DFT results

## YI2Cl [C2/m]
r2SCAN+rVV10 results
magnetic moment: 0.00 μB per formula unit

## triclinic manganese chloride [P-1, no. 2]
r2SCAN+U+rVV10 results
magnetic moment per formula unit: 3.3 μB

## rhombohedral LaAuO2 [R-3m, no. 166]
r2SCAN results
magnetic moment per formula unit: 0.00 μB

## orthorhombic perovskite NaOsO3
BLYP results
remark: in its own antiferromagnetic order
total magnetic moment: 0.00 μB per formula unit

## Ni3Cu5 [Cmmm]
OFR2 results
remark: the magnetic order is undecided
magnetic moment per formula unit: 0.00 μB

## Cd31MoTe24Se8 [Cmm2]
r2SCAN+rVV10 results
remark: the magnetic order is undecided
total spin moment: 4.00 μB/formula unit

## tetragonal Ba2CrNbS4O2 [I4/mmm, no. 139]
rev-vdW-DF2 results
remark: not the ground state
M_tot per f.u.: 2.90 μ_B

## triclinic Yb2Cu(SO4)2(TeO3)2 [P-1, no. 2]
r2SCAN results
M_tot per f.u.: 3.00 μ_B

## allabogdanite (diiron phosphide) [Pnma, no. 62]
r2SCAN results
magnetic moment: 3.1 μB per formula unit

## orthorhombic RaMn3(PO4)3 [Imma, no. 74]
r2SCAN+U results
total spin moment: 14.00 μB per formula unit

## orthorhombic Fe2Rh [Cmcm, no. 63]
r2SCAN results
magnetic moment per formula unit: 7.04 μB

## cubic MgBe3Se4 [P-43m, no. 215]
r2SCAN+rVV10 results
net magnetic moment: 0.00 μB per formula unit

## orthorhombic Ag3TeI [Pmmn, no. 59]
r2SCAN+rVV10 results
total magnetic moment: 0.00 μB/formula unit

## monoclinic TiV2Se6 [C2/m, no. 12]
rVV10 results
M_tot per f.u.: 2.09 μ_B

## antifluorite Rb2O [Fm-3m]
r2SCAN+rVV10 results
total magnetic moment per formula unit: 0.00 μB

## trigonal CrNiTe2 [P-3m1, no. 164]
PBEsol results
remark: another spin order may be lower
total magnetic moment: 2.64 μB per formula unit